DFT results

MACE-MPA-0 (machine-learned potential) run on Ca₂Ta₂NiPd₁₁ (I4/mmm) finished: bulk modulus = 145 GPa
r²SCAN+rVV10 run on Au2BiTe (R-3m) finished: bulk modulus = 89 GPa
DFT (r2SCAN) run on LaIr₃AuB (P6/mmm) finished: bulk modulus = 201 GPa
DFT (r2SCAN) run on Sr₂RhO₅ (P2₁/c) finished: bulk modulus = 95 GPa